DFT results

* SbSe [Imm2], holes: HSE06+SOC S at carrier concentration 1e+18 cm⁻³ and T = 300 K 99 uV/K, S at carrier concentration 1e+19 cm⁻³ and T = 300 K 187 uV/K, S at carrier concentration 1e+20 cm⁻³ and T = 300 K 73 uV/K, S at carrier concentration 1e+21 cm⁻³ and T = 300 K 36 uV/K
* La5YN6 [#12], positive charge carriers (holes): r2SCAN+SOC (remark: The undoped crystal's own electrons and holes change the coefficient by 10 μV/K or more up to 10¹⁸ per cm³ at 300 K, up to 10²⁰ at 600 K and up to 10²⁰ at 900 K, and the second set's often at heavier doping and lower temperature too. Those values, of which some even have their sign reversed, hang on the gap, and on giving electrons and holes the same relaxation time. r2SCAN usually makes a gap too narrow. HSE06 gives these bands a gap of 0.74 eV) S at carrier concentration 1e+18 cm⁻³ and T = 300 K 404 uV/K, S at carrier concentration 1e+19 cm⁻³ and T = 300 K 342 uV/K, S at carrier concentration 1e+20 cm⁻³ and T = 300 K 192 uV/K, S at carrier concentration 1e+21 cm⁻³ and T = 300 K 87 uV/K
* BaZr2O5 [#12], positive charge carriers (holes): r2SCAN+SOC S at carrier concentration 1e+18 cm⁻³ and T = 300 K 659 uV/K, S at carrier concentration 1e+19 cm⁻³ and T = 300 K 461 uV/K, S at carrier concentration 1e+20 cm⁻³ and T = 300 K 262 uV/K, S at carrier concentration 1e+21 cm⁻³ and T = 300 K 73 uV/K
* Y4Al2O9 [P21/c], holes: r2SCAN+SOC (remark: The holes are so heavy that they may hop rather than move in bands, which the calculation assumes) S at carrier concentration 1e+18 cm⁻³ and T = 300 K 784 uV/K, S at carrier concentration 1e+19 cm⁻³ and T = 300 K 586 uV/K, S at carrier concentration 1e+20 cm⁻³ and T = 300 K 387 uV/K, S at carrier concentration 1e+21 cm⁻³ and T = 300 K 188 uV/K
* BaSrMgWO6 [F-43m], holes: HSE06+SOC S at carrier concentration 1e+18 cm⁻³ and T = 300 K 736 uV/K, S at carrier concentration 1e+19 cm⁻³ and T = 300 K 538 uV/K, S at carrier concentration 1e+20 cm⁻³ and T = 300 K 342 uV/K, S at carrier concentration 1e+21 cm⁻³ and T = 300 K 159 uV/K
* Ta2Mo2O11 [R-3m], holes: r2SCAN+SOC S at carrier concentration 1e+18 cm⁻³ and T = 300 K 784 uV/K, S at carrier concentration 1e+19 cm⁻³ and T = 300 K 586 uV/K, S at carrier concentration 1e+20 cm⁻³ and T = 300 K 389 uV/K, S at carrier concentration 1e+21 cm⁻³ and T = 300 K 196 uV/K
* elpasolite-type (NH4)2NaAlF6, n-type carriers: r2SCAN+SOC S at carrier concentration 1e+18 cm⁻³ and T = 300 K -413 uV/K, S at carrier concentration 1e+19 cm⁻³ and T = 300 K -221 uV/K, S at carrier concentration 1e+20 cm⁻³ and T = 300 K -72 uV/K
* SrBi2O4 [#166], positive charge carriers (holes): r2SCAN+SOC S at carrier concentration 1e+18 cm⁻³ and T = 300 K 690 uV/K, S at carrier concentration 1e+19 cm⁻³ and T = 300 K 492 uV/K, S at carrier concentration 1e+20 cm⁻³ and T = 300 K 294 uV/K, S at carrier concentration 1e+21 cm⁻³ and T = 300 K 109 uV/K
* BaH2TeO2F4 [Pmn21], electrons: HSE06+SOC S at carrier concentration 1e+18 cm⁻³ and T = 300 K -756 uV/K, S at carrier concentration 1e+19 cm⁻³ and T = 300 K -558 uV/K, S at carrier concentration 1e+20 cm⁻³ and T = 300 K -361 uV/K, S at carrier concentration 1e+21 cm⁻³ and T = 300 K -164 uV/K
* MgOs3B4 [#63], positive charge carriers (holes): r2SCAN+SOC (remark: The undoped crystal's own electrons and holes change the coefficient by 10 μV/K or more up to 10²¹ per cm³ at 300 K, up to 10²¹ at 600 K and up to 10²¹ at 900 K, and the second set's often at heavier doping and lower temperature too. Those values, of which some even have their sign reversed, hang on the overlap, and on giving electrons and holes the same relaxation time. r2SCAN can close a real gap. HSE06 gives these bands no gap) S at carrier concentration 1e+18 cm⁻³ and T = 300 K 1 uV/K, S at carrier concentration 1e+19 cm⁻³ and T = 300 K 1 uV/K
* Ga2SiSe [#122], positive charge carriers (holes): r2SCAN+SOC S at carrier concentration 1e+18 cm⁻³ and T = 300 K 518 uV/K, S at carrier concentration 1e+19 cm⁻³ and T = 300 K 328 uV/K, S at carrier concentration 1e+20 cm⁻³ and T = 300 K 167 uV/K, S at carrier concentration 1e+21 cm⁻³ and T = 300 K 60 uV/K
* ordered Cs2K0.5Li0.5GaF6 [#166], n-type carriers: HSE06+SOC S at carrier concentration 1e+18 cm⁻³ and T = 300 K -396 uV/K, S at carrier concentration 1e+19 cm⁻³ and T = 300 K -206 uV/K, S at carrier concentration 1e+20 cm⁻³ and T = 300 K -65 uV/K